First-principles data

## Hg2Ge2O7 in Fd-3m
r2SCAN+rVV10 results
total magnetic moment: 2.00 μB/formula unit